First-principles data

| Crystal | Space group | Case | Theory | Remark | Result |
|---|---|---|---|---|---|
| SrInF6 | Fm-3m, No. 225 | constrained to the CaInF6 lattice | HSE06 | - | wavenumber of the lowest-lying optical phonon at the Brillouin zone centre (negative if imaginary) -69.32 cm⁻¹ |
| Cd3Te2Se | Cc, No. 9 | - | r2SCAN | - | powder SHG coefficient 48.1 pm/V; maximum SHG coefficient d for parallel pump and harmonic polarizations 66.3 pm/V; Miller's delta 0.198 pm/V |
| RbCO3 | R-3c, No. 167 | -2.4% (11-20) biaxial strain | r2SCAN | doubtful: the result may have an error that comes from the set-up or the analysis; without LO-TO splitting | ω_max(Γ) 1445 cm⁻¹ |
| V4Se3S5 | Cm | - | r2SCAN+D3(BJ) | - | mean interatomic distance between selenium and its 3 nearest neighbouring atoms 2.494 Å; mean interatomic distance between sulfur and its 3 nearest neighbouring atoms 2.352 Å |
| (010) RbTlCdSe2 surface | C2/m, No. 12 | 6.6 Å thin film | HISS | - | surface ionization potential (IP) 4.63 eV |
| CoGeAsO6 | C2/c | - | HSE06 | - | maximum absolute local magnetic moment on Co (atomic-sphere integration) 3.17 μ_B |
| Y3HfPd12 | P4/mmm, No. 123 | - | r2SCAN | - | electron occupation of the 4d subshell per yttrium atom 2.0; Y 4d-band center vs. EF (occupied states) -2.79 eV; electron occupation of the 5d subshell per hafnium atom 2.7; Hf 5d-band center vs. EF (occupied states) -3.20 eV; electron occupation of the 4d subshell per palladium atom 9.3; Pd 4d-band center vs. EF (occupied states) -2.74 eV |
| Cs3TiF8 | Cmcm, No. 63 | - | r2SCAN | - | average Bader charge of Cs 0.95 e; average Bader charge of Ti 2.54 e; average Bader charge of F -0.67 e |
| chalcopyrite Ga2AsP | - | O atom occupying an As lattice site, in the growth regime where the defect forms most readily | r2SCAN with HSE06 band edges | - | energy of formation for net charge +1 with the electron chemical potential at the VBM 1.33 eV; energy of formation for net charge 0 with the electron chemical potential at the VBM 2.51 eV; energy of formation for net charge -1 with the electron chemical potential at the VBM 3.47 eV; energy of formation for net charge -2 with the electron chemical potential at the VBM 5.86 eV; energy of formation for net charge -3 with the electron chemical potential at the VBM 7.94 eV |
| Ca2P | Pnnm, No. 58 | constrained to the Sr2P lattice | HSE12s | - | density of electronic states g(E) within roughly 0.2 eV on either side of the Fermi level 0.745 states/eV per atom |
| Y6C2NS3 | C2/m, No. 12 | - | r2SCAN | - | C44 98.7 GPa; C55 80.4 GPa; C66 72.2 GPa; C15 11.8 GPa; C25 -2.5 GPa; C35 -6.1 GPa |
| La2PdAuZn4 | Amm2, No. 38 | - | r2SCAN | - | DOS at the Fermi level 0.50 per eV per atom |
| KTl2Np3O12 | R-3m | - | r2SCAN | - | me* (DOS) 26 m_e; conduction-band effective DOS at 300 K 3.3e+21 cm^-3; energy offset of the second conduction band from the first 0.00 eV; effective mass (holes) 2.0 m_e; DOS effective mass m*_DOS (holes) 1.9 m_e; effective valence band density of states (300 K) 6.8e+19 cm^-3 |
| C10H8N4O14SYb2 | C2/c, No. 15 | - | r2SCAN+rVV10 | - | average volume per atom 10.7 Å³ per atom |
| Na2C6O6S2Cl4·2H2O | P21/c, No. 14 | - | r2SCAN+rVV10 | - | average Bader charge of Na 0.90 e; average Bader charge of H 0.62 e; average Bader charge of C 0.08 e; average Bader charge of O -1.37 e; average Bader charge of S 3.48 e; average Bader charge of Cl -0.17 e |
| C12H10Cl2N2Zn | P-1, No. 2 | - | r2SCAN+rVV10 | - | modulus of rigidity 7.2 GPa; Young's modulus of elasticity 18.3 GPa; lateral contraction ratio ν 0.28; mass density 1.82 g/cm3; hydrostatic bulk modulus 12.8 GPa; A^U 5.2 |
| Cu2GaGe | P3m1, No. 156 | - | r2SCAN | - | formation enthalpy -0.04 eV per atom |
| YCuF6 | R-3 | at 300 K | r2SCAN | - | intragranular κ_lat along the a axis (grain size 100 nm) 1.9 W/(m·K); intragrain lattice thermal conductivity along b for a grain size of 100 nm 1.9 W/(m·K); intragranular κ_lat along the c axis (grain size 100 nm) 2.7 W/(m·K) |
| Al2CS | I-42d, No. 122 | N atom occupying a C lattice site, in the growth regime where the defect forms most readily | r2SCAN with HSE06 band edges | - | midgap formation energy -0.17 eV |
| HfZrO4 | Pm, No. 6 | (3+3) SL | HSE06 | - | average volume per atom 11.2 Å³ per atom |
| HgGaAlSe2S2 | C2 | - | r2SCAN+rVV10 | - | electron occupation of the 4p subshell per selenium atom 4.6; normalized first moment of the occupied Se 4p projected density of states about the VBM -2.04 eV; electron occupation of the 3p subshell per sulfur atom 4.7; normalized first moment of the occupied S 3p projected density of states about the VBM -2.42 eV |
| ScNb2Ga2 | P4/mbm | - | r2SCAN | - | nearest-neighbour Ga–Ga distance 2.52 Å; Nb–Ga nearest-neighbor distance 2.68 Å; Sc–Ga nearest-neighbor distance 2.80 Å |
| Cs3NbPoS3 | R3m, No. 160 | - | r2SCAN+SOC | - | VB spin splitting 18 meV; coefficient α of the SOC-induced valence-band spin splitting 0.10 eV Å; spin splitting of the conduction band 1 meV |
| Mg2Zr5O12 | P-1, No. 2 | - | r2SCAN | - | C11 258 GPa; C12 158 GPa; C13 134 GPa; C22 271 GPa; C23 137 GPa; C33 275 GPa |
| KGaSb4 | Pnma, No. 62 | - | r2SCAN+rVV10 | - | a-axis hole effective mass 0.17 m_e; hole effective mass along the b axis 0.69 m_e; m*h,∥c 0.90 m_e |
| Hg2GeSiAs4 | I-4 | Al on Ge's site | r2SCAN+rVV10 with HSE06 band edges | - | (−1/0) acceptor level above the valence band 0.04 eV; (−1/0) acceptor level below the conduction band 0.05 eV |
| AgZn2Ga3 | Fddd, No. 70 | - | r2SCAN | - | average volume per atom 16.8 Å³ per atom |
| Ac2TiVS6 | P21/c, No. 14 | - | r2SCAN+SOC | - | μ_orb of Ti (spins ∥ b) 0.000 μ_B; μ_orb of V (spins ∥ b) -0.024 μ_B |
| MgPdSi | P21/c, No. 14 | - | r2SCAN | - | C11 164 GPa; C12 69.8 GPa; C13 83.7 GPa; C22 133 GPa; C23 90.6 GPa; C33 138 GPa |
| BiTh2N2 | I4/mmm, No. 139 | - | r2SCAN | - | incompressibility 74 GPa |
| Au4Ga2Sn | Cmmm, No. 65 | - | r2SCAN | - | lightness (L*) 89; CIELAB red-green coordinate a* 2; b* value 2; colour coordinate C* (CIELAB) 2 |
| Sr6YRh(BO3)6 | R-3, No. 148 | hole-type charge carriers | r2SCAN+SOC | The holes are so heavy that they may hop rather than move in bands, which the calculation assumes | Seebeck coefficient at 900 K and a carrier concentration of 1e+18 cm⁻³ 776 uV/K; Seebeck coefficient at 900 K and a carrier concentration of 1e+19 cm⁻³ 577 uV/K; Seebeck coefficient at 900 K and a carrier concentration of 1e+20 cm⁻³ 378 uV/K; Seebeck coefficient at 900 K and a carrier concentration of 1e+21 cm⁻³ 174 uV/K |